{"compound": "In3Se2S2", "space_group": "C2/m, no. 12", "system": "-4.5% biaxial strain in the (001) plane, other dimensions held", "method": "r²SCAN", "mean nearest-neighbour (NN) spacing [angstrom]": 2.648, "distance from indium to the closest atom in its first coordination shell [angstrom]": 2.639, "longest In–X distance (X = first-shell neighbor) [angstrom]": 2.788}